Calculated properties

crystal, symmetry, theory, remark, result
tetragonal BaO, No. 129, PBE, -, cell volume 87.10 Å³; number of atoms in the cell 4
Rb2KRhCl6, P-3m1, r2SCAN+rVV10, -, cell volume 314.2 Å³; number of formula units Z 1
rhombohedral Mn₂Rb₃I₈, No. 166, r2SCAN+U+rVV10, -, cell volume (hexagonal axes) 1714 Å³; number of formula units Z 3; volume per atom 43.94 Å³
CaMnAl2O6, P21, r2SCAN+U, -, cell volume 781.6 Å³; number of atoms in the cell 80
cubic BiScBa₂O₆, No. 225, WC, -, cell volume (40 atoms) 583.2 Å³
tetragonal Cr₄CsO₈, No. 87, PBE+U, -, cell volume (26 atoms) 309.7 Å³; volume per atom 11.91 Å³
tetragonal ZrMg₂O₄, No. 91, r2SCAN, -, cell volume (Z = 4) 330.4 Å³
hexagonal In₂Sr, No. 194, r2SCAN+rVV10, -, cell volume (6 atoms) 175.1 Å³
tetragonal BaSiN₂, No. 122, r2SCAN, -, cell volume 230.8 Å³; number of formula units Z 4; volume per atom 14.43 Å³
tetragonal In₂MgGeN₄, No. 121, PET-OMAD-S (machine-learned potential), -, cell volume (16 atoms) 217.4 Å³
ZrTiN2, C2/m, HISS, -, cell volume (8 atoms) 84.12 Å³
rhombohedral ordered MgS₀.₅Se₀.₅, No. 166, MACE-MPA-0 (machine-learned potential), -, cell volume (hexagonal axes) 230.9 Å³; number of atoms in the cell 12
trigonal Sn₇C₇Si₂, No. 156, SevenNet-l3i5 (machine-learned potential), doubtful: it relaxed to a cell whose proportions differ from the given one's by over 8%, cell volume (Z = 1) 282.6 Å³
monoclinic ordered PtSe₁.₅S₀.₅, No. 10, r2SCAN+D3(BJ), -, cell volume 252.5 Å³; number of atoms in the cell 12; volume per atom 21.04 Å³
rhombohedral Pd₂₀Sb₇, No. 148, r2SCAN+rVV10, -, cell volume (hexagonal axes) 1324 Å³; number of atoms in the cell 81
tetragonal BiIn₂Sb, No. 122, r2SCAN+rVV10, -, cell volume (16 atoms) 579.4 Å³